triclinic Sn8PtPd2 (space group P-1) by DFT-r2SCAN → ΔE_hull 114 meV/atom, atomisation energy per atom 3.82 eV/atom, electronic DOS g(E_F) 0.47 per eV per atom, band value of the electronic specific heat coefficient 12.2 mJ/(mol K²), D_calc 8.26 g/cm^3, formation energy per atom including spin-orbit coupling -0.182 eV/atom
rhombohedral CoIrZr2 (space group R-3m), +2.25% shear, axes [110] and [001] by PBEsol+DMFT → electronic specific heat coefficient C_el/T 17.492 mJ/(mol K²)